Within r²SCAN+rVV10, 2H-TaS2 is found to have a volume of the conventional unit cell (6 atoms) of 116.6 Å³.